formula  space group  theory  remark  static k value  measured
CaAuF5  P-1  r2SCAN  -  6  -
ZnScTlSSe3  P1  r2SCAN  -  12  -
MgNiAl4O8  R3m  r2SCAN+U and HSE06  -  8  -
TlBiTe2  R-3m  r2SCAN and r2SCAN+rVV10  -  95  -
CdZn2STeSe  C2  PBEsol  doubtful  11  -
half-Heusler TaIrSn  -  LDA  -  27  -
Cs₃Y₂I₉  P6₃/mmc  r2SCAN and r2SCAN+rVV10  has imaginary modes  8  -
Pb₅Zr₃Ti₂O₁₅  Cm  r2SCAN  -  97  Pb(Zr0.6Ti0.4)O3 (alloy, perovskite): static permittivity = 160 (298 K, 0.1-100 kHz, 0.45 um fine-grained sol-gel film on platinised Si, capacitance)
Zn₂AsI  I4̄2d  PBEsol  doubtful  13  -
monoclinic InVO4  C2/m  r2SCAN+D3(BJ)  -  10  -
BiCO3  R-3m  r2SCAN and r2SCAN+rVV10  -  53  -